1. B2CoInO6 (R-3): r2SCAN+U high-frequency dielectric constant ε∞ 4.42, ionic dielectric constant 4.29, RI 2.10, birefringence Δn 0.216, normal-incidence reflectance below the band gap 0.126, αe 11.6 Å³ per formula unit
2. Ba2LaTaO6 (R-3): MACE-MPA-0+D3(BJ) (machine-learned potential) lowest optical phonon frequency at Γ (imaginary shown as negative) 27.75 cm-1
3. As3La8Se4Te (R-3m): r2SCAN+rVV10 reflectivity (450 nm) 25 %, reflectivity (550 nm) 22 %, reflectivity (633 nm) 13 %, reflectivity (650 nm) 11 %
4. V2Te3 (C2/m): r2SCAN+rVV10 energy above the convex hull 145 meV per atom, cohesive energy 3.91 eV/atom, mass per unit volume 6.24 g cm⁻³, ΔHf (incl. SOC) -0.429 eV/atom
5. In2Te4V (P-3m1): r2SCAN+rVV10 shifted to the HSE06 gap computed onset energy in excess of the band gap Eg 0.06 eV, threshold energy for direct absorption of 10 per micrometer 2.41 eV, direct-transition absorption coefficient α(589 nm) 6.9 per μm, maximum theoretical PV efficiency for a 0.5-micrometer-thick absorber (direct absorption only) 30.7 %
6. CrSe3Sn (P2_1/m): r2SCAN+rVV10 ⟨ωph⟩ 149 cm-1, ΘD from the first moment of the phonon DOS 285 K, maximum phonon gap 0 cm-1, zero-point vibrational energy 27.6 meV per atom, mass-specific isochoric heat capacity at 298 K 0.291 J/(g K)
7. IrPdRu (P3m1): DFT (r2SCAN) plasma frequency ωp 6.36 eV, √⟨v_F²⟩ 4.51 ×10⁵ m/s, figure of merit ρ0λ 6.18 ×10⁻¹⁶ Ω m², lowest free-carrier plasma energy 4.28 eV, plasma frequency along the direction where it is highest 7.17 eV, product of bulk resistivity and mean free path (ρ0λ) along the optimal axis 4.94 ×10⁻¹⁶ Ω m²
8. Co5Mn2Pt (P4mm), under biaxial strain of +2% in the (110) plane: DFT (PBEsol) lattice strain Δd/d0 of the (110) planes -1.793 %
9. HgPbS2 (P-4m2): r2SCAN+rVV10 atomic volume 30.2 Å³/atom
10. t-O2Zr, oxygen interstitial (O_i): r2SCAN with HSE06 band edges ZPL energy for electron capture by the 0 charge state 2.97 eV, relaxation energy for electron capture in charge state 0 2.90 eV, mean phonon energy ħω for electron capture at q = 0 74 meV, lower limit of the Huang-Rhys parameter for electron capture at q = 0 39.2, classical barrier for nonradiative electron capture in the 0 charge state 0.00 eV
11. Cd5PoS4 (I-4m2): r2SCAN+rVV10 shifted to the HSE06 gap computed onset energy in excess of the band gap Eg 0.22 eV, threshold energy for direct absorption of 10 per micrometer 2.57 eV, direct-transition absorption coefficient α(589 nm) 5.1 per μm, maximum theoretical PV efficiency for a 0.5-micrometer-thick absorber (direct absorption only) 14.4 %
12. RbCuMnS3 (P21/m): DFT (r2SCAN) ΔEf -0.87 eV/atom
13. Al3Rh (P6_3/mmc): PET-OMat-S (machine-learned potential) atomic volume 15.6 Å³/atom
14. C12H6N2O4Pb (Pmn2_1): r2SCAN+rVV10 shifted to the HSE06 gap refractive index extrapolated to infinite wavelength 1.97, high-frequency dielectric constant ε∞ 3.87, real refractive index (589 nm) 2.06, long-wavelength Δn 0.498, birefringence at 589 nm 0.617, νd 14
15. SrSc2F8 (C2/m), Mg on Sc's site, in the growth that favours it most: r2SCAN with HSE06 band edges ΔEf(q = 0) with the Fermi energy at the VBM 1.91 eV, ΔEf(q = -1) with the Fermi energy at the VBM 3.38 eV
16. Ca3Mn2O8 (R-3m): r2SCAN+U conduction-band effective mass 3.20 m_e